Computed values

GGA-PBEsol gives Ga₂Al₃BSb₄As₂ in Cm, no. 8 a cell volume V (24 atoms) of 596.2 Å³.
r2SCAN meta-GGA gives Hf₃Nb₂C₄ in C2/m, no. 12 a cell volume V (18 atoms) of 237.8 Å³.